DFT results

Crystal; Symmetry; Theory; Hole density of states mass [m_e]; Effective density of valence states at 300 K [per cm³]; Distance to the next valence band [eV]
SnGeSe₃; P2₁/c; r²SCAN+rVV10; 1.0; 2.6e+19; 0.19
C₈H₈Cu₃I₃N₆S; P1̄; r²SCAN+rVV10; 7.8; 5.5e+20; 0.10